With r2SCAN, we obtain for Pd$_{4}$TlSb$_{2}$As in Imm2, no. 44 a resistivity times mean free path along worst axis of 19.1 ×10⁻¹⁶ Ω m². With r2SCAN+rVV10, we obtain for MnFeTe$_{4}$ in P2/m, no. 10 an electrons per atom (filled shells, Mn 3d) of 5.5, a band centre from the Fermi level (filled shells, Mn 3d) of -3.44 eV, an electrons per atom (filled shells, Fe 3d) of 6.6, a band centre from the Fermi level (filled shells, Fe 3d) of -2.94 eV, an electrons per atom (filled shells, Te 5s) of 1.9 and a band centre from the Fermi level (filled shells, Te 5s) of -11.44 eV. Calculations on MgAg$_{4}$Zn$_{4}$ in I4/mmm, no. 139 with r2SCAN yield a states at the Fermi level of 0.25 per eV per atom. Calculations on HgGa$_{2}$PbBr$_{4}$ in C2/m, no. 12 with r2SCAN yield a mean distance from the Ga site to its 8 nearest neighbours of 3.252 Å. With r2SCAN, we obtain for double perovskite Ba$_{2}$CaTeO$_{6}$ an electron density of states mass of 0.49 m_e, an effective density of conduction states at 300 K of 8.5e+18 per cm³, a distance to the next conduction band of 1.16 eV, a hole mass of 2.5 m_e, a hole density of states mass of 7.9 m_e and an effective density of valence states at 300 K of 5.5e+20 per cm³. Calculations on the NaI(100)/YPtSb(100) interface, coincidence cell 2 with r2SCAN+rVV10 with HSE06 band edges yield a valence offset (film less substrate) of -3.51 eV and a conduction offset (film less substrate) of 0.313 eV. With HSE06, we obtain for a silicon monovacancy next to an oxygen interstitial defect in β-silicon nitride (remark: v_Si–O_i(-4) may not be converged; v_Si–O_i can rearrange into a lower defect; v_Si can rearrange into a lower defect; the host may rearrange around O_i(-2)) a binding energy (positive if they attract) (v_Si(-2) + O_i(-2) → v_Si–O_i(-4)) of 0.04 eV. Calculations on Mn2CoZn in P4mm with PET-OMat-S (machine-learned potential) yield a formation energy of 0.0 eV per atom. Calculations on CsBi$_{2}$CuS$_{4}$ in Cmc2$_{1}$, no. 36 with r2SCAN+rVV10 yield a formation energy of -0.7 eV per atom. Calculations on the BP(001)/Ni$_{2}$Si interface with r2SCAN yield an interface energy of 1.30 J/m². With HSE06, we obtain for K2Li2HfTe4 in C2/m an elastic Debye temperature of 188.0 K. With PBEsol, we obtain for Mn5Os in Cmmm (remark: doubtful) a lowest optical phonon at the zone centre (negative if imaginary) of 139.0 cm⁻¹. Calculations on In4S2SeTe3 in Imm2 with r2SCAN yield a lattice constant a of 4.161 Å, a lattice constant b of 5.711 Å, a lattice constant c of 22.53 Å, a density of 6.112 g/cm³, a mean distance to the nearest neighbour of 2.802 Å and a mean distance from In to its 6 nearest neighbours of 2.948 Å. Calculations on SnGe$_{2}$Sb$_{2}$Te$_{6}$ in R3m, no. 160 (at a pressure of 2 GPa) with rVV10 yield a lowest optical phonon at the zone centre (negative if imaginary) of 28.56 cm⁻¹. With r2SCAN, we obtain for Zr2Rh5ZnB2 in P4/mbm, #127 a density of 9.72 g/cm³, an energy above competing phases of 1 meV/atom, a cohesive energy of 6.08 eV/atom and a states at Fermi level of 0.28 per eV per atom. With r2SCAN, we obtain for Ta$_{2}$Ir$_{5}$Co in Amm2, no. 38 (remark: doubtful: it includes the strain energy of another functional's geometry) a formation energy of -0.6 eV per atom. With PBEsol, we obtain for InGa$_{2}$Si in Pmmm, no. 47 (in the InGa$_{2}$Al lattice) a Drude plasma energy (mean over directions) of 9.498 eV and a resistivity times mean free path, ρλ (mean over directions) of 7.317 10⁻¹⁶ Ω m². With r2SCAN, we obtain for Ca2NbWN5 in Cmc21, #36 (calculated at 300 K) a median speed (heat carriers along the worst direction) of 1.8 km/s and a median lifetime (heat carriers along the worst direction) of 7.6 ps. Calculations on Hf$_{4}$N$_{3}$ in I4/mmm, no. 139 (in the Nb$_{4}$N$_{3}$ lattice) with MS2 yield a density of states within about 0.2 eV of the Fermi level of 0.438 states/eV per atom. With r2SCAN with HSE06 band edges, we obtain for a lithium interstitial defect in Mg$_{2}$PN$_{3}$ in Cmc2$_{1}$, no. 36 (under the most favorable growth conditions for the defect) (remark: further charges may be stable) a formation energy with Fermi level in mid gap of 1.99 eV. With r2SCAN, we obtain for Ti$_{3}$AgC in Cmcm, no. 63 a formation energy of -0.4 eV per atom. Calculations on BaFeRhP2 in I-4m2 with r2SCAN yield a lattice constant a of 3.874 Å, a lattice constant c of 12.60 Å, a density of 6.290 g/cm³, a mean distance to the nearest neighbour of 2.489 Å and a mean distance from Ba to its 22 nearest neighbours of 3.669 Å. Calculations on Mg$_{2}$Sn$_{2}$HgTe$_{5}$ in Cm, no. 8 with PBEsol yield a formation energy of -0.4 eV per atom. With r2SCAN, we obtain for Y2RuGeSi in C2/m a net magnetic moment of 0.1 μB per atom. Calculations on the AlGaN$_{2}$(0001)/Y$_{5}$Si$_{3}$ interface with r2SCAN with HSE06 band edges (remark: this method failed its lab check) yield an electron barrier of 0.61 eV and a hole barrier of 3.57 eV. With r2SCAN, we obtain for AgCuIn$_{2}$Sn$_{2}$S$_{8}$ in Imm2, no. 44 a rms displacement along one axis at 0 K (Ag) of 0.047 Å, a rms displacement along one axis at 0 K (Cu) of 0.058 Å, a rms displacement along one axis at 0 K (In) of 0.041 Å, a rms displacement along one axis at 0 K (Sn) of 0.038 Å and a rms displacement along one axis at 0 K (S) of 0.050 Å. Calculations on the (110) surface of Ta8Sn in I4/mmm (20.8 Å film) with HSE06 yield a density of states within about 0.2 eV of the Fermi level of 0.764 states/eV per atom. Calculations on Sr2BeP2 in Cmc21 with rMS-RPBEl yield a formation energy of -0.9 eV per atom. With r2SCAN + spin-orbit coupling, we obtain for CB electrons in Pb$_{2}$VO$_{2}$F$_{5}$ in P$\bar{1}$, no. 2 (remark: The electrons are so heavy that they may hop rather than move in bands, which the calculation assumes) a Seebeck coefficient at 900 K (doping 1e+18 per cm³) of -787 μV/K, a Seebeck coefficient at 900 K (doping 1e+19 per cm³) of -589 μV/K, a Seebeck coefficient at 900 K (doping 1e+20 per cm³) of -390 μV/K and a Seebeck coefficient at 900 K (doping 1e+21 per cm³) of -190 μV/K. Calculations on Rb2CeScSe4 in P2/m with r2SCAN+rVV10 yield a volume of 30 Å³ per atom. With r2SCAN with HSE06 band edges, we obtain for Mg on Lu's site in M-type LuTaO4 in C2/c a transition level above valence band (0/-1) of 0.81 eV and a transition level below conduction band (0/-1) of 4.91 eV. Calculations on MgCu2-type BaPd$_{2}$ with r2SCAN+rVV10 yield a net magnetic moment of 0.0 μB per atom.